compound, space group, theory, result
monoclinic TiGeTe6, #12, r2SCAN+rVV10, C11 31.0 GPa; C12 11.7 GPa; C13 10.6 GPa; C22 91.2 GPa; C23 16.9 GPa; C33 47.4 GPa
Ba2Ni2ClF7, P21/m, r2SCAN+U, C44 40.4 GPa; C55 27.1 GPa; C66 29.0 GPa; C15 7.0 GPa; C25 0.0 GPa; C35 -11.6 GPa
tetragonal BiSn4Ba3, #140, r²SCAN, C11 67.1 GPa; C12 16.6 GPa; C13 10.2 GPa; C33 60.7 GPa; C44 8.2 GPa; C66 25.3 GPa
monoclinic AlZn11Sr, #12, r²SCAN, C11 131 GPa; C12 44.8 GPa; C13 46.2 GPa; C22 139 GPa; C23 47.7 GPa; C33 140 GPa
monoclinic RhNiTe4, #12, r2SCAN+rVV10, C44 24.9 GPa; C55 25.9 GPa; C66 32.6 GPa; C15 -8.5 GPa; C25 -15.0 GPa; C35 -22.1 GPa
monoclinic Zn11AuY, #12, r²SCAN, C44 75.1 GPa; C55 56.4 GPa; C66 51.8 GPa; C15 1.7 GPa; C25 3.9 GPa; C35 0.1 GPa
tetragonal WRu2Si, #123, r²SCAN, C11 574 GPa; C12 138 GPa; C13 231 GPa; C33 464 GPa; C44 169 GPa; C66 136 GPa
monoclinic MnCoBi2O6, #15, r2SCAN+U, C44 65.9 GPa; C55 59.8 GPa; C66 63.9 GPa; C15 10.1 GPa; C25 4.3 GPa; C35 -6.6 GPa
orthorhombic Y2LaGe4, #71, r²SCAN, C11 142 GPa; C12 70.0 GPa; C13 26.2 GPa; C22 136 GPa; C23 36.1 GPa; C33 144 GPa
tetragonal ZnPdLa2As2O2, #115, r²SCAN, C11 151 GPa; C12 46.2 GPa; C13 67.3 GPa; C33 87.6 GPa; C44 32.1 GPa; C66 46.6 GPa
cubic RuMg23La6, #225, r²SCAN, C11 60.9 GPa; C12 28.8 GPa; C44 29.8 GPa
orthorhombic PdNiAgO4, #74, r2SCAN+U, C44 50.4 GPa; C66 16.8 GPa
orthorhombic Al4Rh2LaSr, #38, r²SCAN, C44 27.3 GPa; C55 38.0 GPa; C66 66.8 GPa
triclinic CsS3, #2, r2SCAN+rVV10, C45 -1.0 GPa; C46 0.0 GPa; C56 -1.8 GPa
alpha-MnNaO2, #12, r2SCAN+U, C44 64.6 GPa; C55 60.7 GPa; C66 72.0 GPa; C15 16.7 GPa; C25 12.4 GPa; C35 17.4 GPa
monoclinic GaLaSe2, #8, r2SCAN+rVV10 and r2SCAN, C11 99.4 GPa; C12 41.7 GPa; C13 37.6 GPa; C22 97.8 GPa; C23 37.3 GPa; C33 137 GPa